DFT results

MgCo5Zn7 (Imm2) was studied in r2SCAN, where its E_hull equals 45 meV atom⁻¹, its atomization energy per atom equals 2.78 eV atom⁻¹, its N(EF) equals 0.30 per eV per atom, its bare electronic specific heat coefficient γ equals 9.1 mJ/(mol K²) and its mass density equals 7.40 g/cc.

Within r2SCAN, V2WAl (Ama2) is found to have an atomization energy per atom of 5.40 eV atom⁻¹, a N(EF) of 0.91 per eV per atom, a bare electronic specific heat coefficient γ of 8.64 mJ/(mol K²), a mass density of 9.11 g/cc and a formation energy E_f calculated with spin–orbit coupling (SOC) of -0.162 eV atom⁻¹.

Within harmonic phonons in HSE06 (as a correction to r2SCAN's), Mg2ZnO3 (P-3m1) is found to have a vibrational contribution to the entropy at T = 298 K at the HSE06 level of 100.2 J/(mol K), a CV (298 K, harmonic, HSE06) of 115.8 J/(mol K), a first phononic band gap edge ratio ω_top/ω_bottom from HSE06 (1 when there is no gap) of 1, a HSE06 highest zone-center phonon frequency without the non-analytical correction of 640 cm⁻¹, a largest imaginary phonon frequency (HSE06, given as negative, 0 if none) of 0 cm⁻¹ and a wavenumber of the lowest-lying q = 0 optical phonon at the HSE06 level (negative for an unstable mode) of 143 cm⁻¹.

Au10In3 with Fe on 2 of 20 Au sites and Pb on 2 of 6 In sites was studied in r2SCAN (remark: it fails the test of stability), where its reaction volume change ΔV/V0 (elements → compound) equals -2.55 %, its ΔHf equals -0.0316 eV/atom and its signed distance to the convex hull of competing phases (negative if stable) equals 0.070 eV/atom.